First-principles data

r2SCAN+rVV10 run on ZrSeS (P3m1) finished: unit-cell volume = 72.78 Å³, number of atoms in the cell = 3
r2SCAN+rVV10 run on diborane(6) (B2H6) (P2_1/c, no. 14) finished: unit-cell volume (Z = 2) = 139.7 Å³
DFT-PBEsol run on MoMnF5 (C2/c) finished: unit-cell volume = 397.9 Å³, number of atoms in the cell = 28, volume per atom = 14.21 Å³
DFT-PBEsol run on Rb3 Se1 Ta1 Te3 (R3m, no. 160) finished: unit-cell volume (hexagonal axes, 24 atoms) = 956.3 Å³